Calculated properties

tetragonal Ni$_{12}$Hf$_{5}$ in I-4m2
functional: DFT-r2SCAN
unit cell volume (34 atoms): 469.5 Å³

tetragonal TaCrSr$_{2}$O$_{6}$ in I4/m
functional: DFT-PBEsol
remark: not the ground state
unit cell volume (20 atoms): 241.7 Å³
volume per atom: 12.09 Å³